Computed values

Sc3YIn2Ga3Sb9 in P31m; MACE-MPA-0 (machine-learned potential); unit cell volume (Z = 1) 476.7 Å³; volume per atom 26.48 Å³